Computed values

Compound & Space group & System & Method & Result \\
\hline
La3 Ni3 Si7 & #38 & (011) surface plane, outermost layer half a layer of La, subsurface Si, Ni, Si, La, Si and Si and, on the other side, outermost layer half a layer of La, subsurface Si, Ni, Si, La, Si and Ni & r²SCAN & surface energy γ̄ (mean of top and bottom surfaces) 1.37 J/m²; mean direction-averaged surface stress (tensile positive) 1.7 N/m \\
Y2AgCuO4 & P-6m2 & (10-10) surface, ending in AgO2 over 2 Y and, on the other side, ending in CuO2 over 2 Y & r²SCAN & surface energy γ̄ (mean of top and bottom surfaces) 0.86 J/m²; energy of occupied surface states above the valence band maximum 0.28 eV; mean direction-averaged surface stress (tensile positive) 0.3 N/m \\
Ga1 In4 Zn1 & #97 & (110) surface plane, outermost layer half a layer of In, subsurface In & r²SCAN & surface energy γ̄ (mean of top and bottom surfaces) 0.45 J/m²; mean direction-averaged surface stress (tensile positive) 0.8 N/m \\
ordered MgSe$_{0.75}$S$_{0.25}$ & #31 & (100) surface plane, outermost layer Mg$_{2}$SeS, subsurface Mg$_{2}$Se$_{2}$ and, on the other side, outermost layer Mg$_{2}$Se$_{2}$, subsurface Mg$_{2}$SeS & r2SCAN+rVV10 & surface energy γ̄ (mean of top and bottom surfaces) 0.63 J/m²; mean direction-averaged surface stress (tensile positive) 0.2 N/m \\